Calculated properties

PET-OMAD-S (machine-learned potential) gives rhombohedral CaAgIn2 (R3m) a softest optical mode frequency at q = 0 (negative if unstable) of 65.63 cm^-1. SCAN+rVV10 predicts that trigonal ZrTi2Pt3Si3 (P3m1) has a directionally averaged hole effective mass (harmonic mean) of 0.660 m₀.